r2SCAN+U predicts that CuSi2O5 in Pmma (remark: the magnetic order is undecided) has a net magnetic moment of 1.00 μB/formula unit.

r2SCAN+rVV10 predicts that monoclinic C12H8Cl2FeN4 in P2_1/c has a total magnetic moment per formula unit of 0.00 μB.

DFT (r2SCAN) predicts that orthorhombic PtIr2O6 in Pnma (remark: the magnetic order is undecided) has a total spin moment of 0.00 μB/formula unit.

DFT (r2SCAN) gives Ba4Nb6O13 in I4/mmm a total spin moment per formula unit of 0.00 μB.

DFT (r2SCAN) predicts that CsSn in I41/a has a net magnetic moment per formula unit of 0.00 μB.

DFT (LDA) gives orthorhombic TiCo5 in Cmmm a magnetic moment of 5.11 μB per formula unit.

DFT (r2SCAN) gives LaTa5N4 in Cmcm a net moment per formula unit of 0.00 μB.

r2SCAN+rVV10 gives InAlSiS4 in I222 a magnetic moment of 0.00 μB per formula unit.

DFT-PBEsol gives cubic Ni2MnIn in Pm-3m (remark: another spin order may be lower) a magnetic moment of 4.10 μB per formula unit.

r2SCAN+rVV10 predicts that rhombohedral LiAu3Te2 in R-3m has a magnetic moment per formula unit of 0.00 μB.

DFT (r2SCAN) gives NaLiSiB3 in P-3m1 a total magnetic moment of 0.00 μB/formula unit.

DFT-PBE gives tetragonal LuTaOs2Si in P4/mbm a magnetic moment of 0.00 μB per formula unit.